Calculated properties

Formula, Symmetry, Functional, Result
C10H10Br6N2O2U, P-1, r²SCAN+rVV10, Bader volume averaged over N sites 12.5 Å^3; Bader volume averaged over H sites 5.3 Å^3; Bader volume averaged over U sites 16.9 Å^3; Bader volume averaged over C sites 10.5 Å^3; Bader volume averaged over O sites 17.7 Å^3; Bader volume averaged over Br sites 37.8 Å^3
Sc6C2O, Pnnm, r²SCAN, Bader volume averaged over Sc sites 14.9 Å^3; Bader volume averaged over C sites 20.4 Å^3; Bader volume averaged over O sites 13.2 Å^3
Sr3InN, Pm-3m, r²SCAN+rVV10, Bader volume averaged over Sr sites 21.6 Å^3; Bader volume averaged over In sites 58.4 Å^3; Bader volume averaged over N sites 22.1 Å^3
CaYAu4, Amm2, r²SCAN, Bader volume averaged over Ca sites 12.6 Å^3; Bader volume averaged over Y sites 14.6 Å^3; Bader volume averaged over Au sites 25.4 Å^3